DFT results

F-43m GaSb(110) on I4/mmm Ca2ZnN2(001) | r2SCAN+rVV10 | work of separation: 0.568 J/m² | shortest distance across: 1.91 Å | interface dipole: 2.10 eV
CaZn₃ [R3̄m] | r2SCAN | reflectance (450 nm): 58 % | reflectance (550 nm): 74 % | reflectance (633 nm): 78 % | reflectance (650 nm): 78 %